Calculated properties

| formula | symmetry | case | method | remark | result | experimental value |
|---|---|---|---|---|---|---|
| LaTaO₄ | I4₁/a | - | MVS | - | calculated smallest direct gap 5.556 eV | - |
| L12 Pt₃Cd | - | - | PBEsol | without LO-TO splitting | highest phonon wavenumber at q = 0 (without LO–TO splitting) 193 cm^-1 | - |
| CsSb(PO₄)₂ | R3̄ | - | r2SCAN | - | electron band mass 1.20 mₑ | - |
| Mg₂Pd₂Al | Immm | - | r2SCAN | - | lowest q = 0 optical phonon frequency ν_opt (minus sign if imaginary) 82.17 cm^-1 | - |
| TiV₄Cr | P4/mmm | - | r2SCAN | - | mass per unit volume 5.96 g/cc | - |
| Np2O3Cl4 | P-1 | - | r2SCAN+rVV10 | - | calculated band gap 1.10 eV | - |
| Nb9Ni4Ge | I4/mcm | - | r2SCAN | metallic, and in good metals electrons carry most of the heat | bulk/shear modulus ratio 2.03; longitudinal speed of sound 6.12 km s⁻¹; transverse acoustic velocity 3.34 km s⁻¹; average sound speed v_avg 3.73 km s⁻¹; Debye temperature TD 445 K; minimal lattice thermal conductivity (k_min) 1.1 W/(m·K) | - |
| Ba₂SnO₂Se₂ | I4/mmm | 119Sn Mössbauer parameters | r2SCAN | - | Sn Mössbauer shift δ (w.r.t. CaSnO₃ or SnO₂) 0.96 mm/s; quadrupole splitting ΔEQ of Sn 1.03 mm/s; principal EFG component Vzz at the Sn site -12.4 ×10²¹ V/m²; EFG asymmetry parameter η at the Sn site 0.00 | - |
| Ge₂TiF₈ | C2/m | - | HSE06 | - | calculated smallest direct gap 3.864 eV | - |
| Al₄N₂PSb | Cm | - | SevenNet-l3i5 (machine-learned potential) | - | formation energy per atom -0.48 eV per atom | - |
| V/AlP(001) | - | - | r2SCAN | - | interfacial energy γ -0.01 J m-2 | - |
| Ni₃Zn₃Ge | R3̄m | - | r2SCAN | - | nearest-neighbour Ni–Ge distance 2.44 Å; nearest-neighbour Ni–Zn distance 2.44 Å | - |
| Ni₂(SeO₃)F₂ | Pnma | - | r2SCAN+U | - | principal EFG component Vzz at the F site -7.83 ×10²¹ V/m²; EFG asymmetry parameter η at the F site 0.31 | - |
| SnO₂ | Ibam | - | DD-PBE0+SOC | - | calculated smallest direct gap 4.328 eV | SnO2 (rutile, P42/mnm): band gap = 3.7 eV (0 K) |
| non-crystalline SiAlCaOx (Si:Al:Ca = 64:31:5) | - | - | r2SCAN+rVV10 | a learned potential made the glass | mass density ρm 2.360 g/cc; E 70.196 GPa; average cation coordination 4.135; mean bond distance 1.729 Å; ΔEf -3.023 eV per atom | - |
| P2/c MgWO4(010) on R-3m BaTiF6(01-12), fit 2 | - | - | r2SCAN+rVV10 with HSE06 band edges | - | hole barrier from the film into the substrate 2.22 eV; electron barrier from the substrate into the film 0.400 eV | - |